Calculated properties

compound; method; remark; result
amorphous Hf74Ti26 oxide; r2SCAN+rVV10; a learned potential made the glass; "density ρ 8.187 g/cc; elastic modulus 141.782 GPa; mean coordination of the cations 6.310; average nearest-neighbor bond length 2.070 Å; energy of formation from the elements -3.615 eV per atom"
FeZrB glass (atomic ratio Fe:Zr:B = 76:10:14); r²SCAN; a learned potential made the glass; "density ρ 7.327 g/cc; energy of formation from the elements 0.023 eV per atom"
amorphous Zr72Ta28 oxide; r2SCAN+rVV10; a learned potential made the glass; density ρ 6.28 g/cc
In20.7Zn9.8W7.2O62.3 glass; r2SCAN+rVV10; a learned potential made the glass; density ρ 6.72 g/cc